Computed values

Calculations on BaNiO3-type BaZrSe3 with r2SCAN+rVV10 yield a reflectance trough wavelength of 400 nm and a reflectance at the dip of 24 %.
With r²SCAN, we obtain for ScHfAs2 in R-3m a reflectance trough wavelength of 730 nm and a reflectance at the dip of 32 %.
With r²SCAN, we obtain for SrScZn17 in R3m a reflectance trough wavelength of 650 nm and a reflectance at the dip of 59 %.
With r2SCAN+rVV10, we obtain for La6FeBi2 in Fm-3m a reflectance trough wavelength of 690 nm and a reflectance at the dip of 44 %.
Calculations on LaAgAs in P6_3/mmc with r²SCAN yield a reflectance trough wavelength of 670 nm and a reflectance at the dip of 37 %.
With r²SCAN, we obtain for CrIr5P in P4/mmm a reflectance trough wavelength of 520 nm and a reflectance at the dip of 54 %.
Calculations on La2Ni4InSb3 in P-4m2 with r²SCAN yield a reflectance trough wavelength of 720 nm and a reflectance at the dip of 42 %.
With r²SCAN, we obtain for W2Ga2Al7 in C2/m a reflectance trough wavelength of 610 nm and a reflectance at the dip of 47 %.
Calculations on Y2Ru5SnB2 in P4/mbm with r²SCAN yield a reflectance trough wavelength of 530 nm and a reflectance at the dip of 38 %.
With r²SCAN, we obtain for Y4NiAl12 in Im-3m a reflectance trough wavelength of 400 nm and a reflectance at the dip of 56 %.
With r²SCAN, we obtain for YMg4Ga2 in P42/mnm a reflectance trough wavelength of 440 nm and a reflectance at the dip of 57 %.
With r²SCAN, we obtain for Re6IrPd in P-6m2 a reflectance trough wavelength of 530 nm and a reflectance at the dip of 54 %.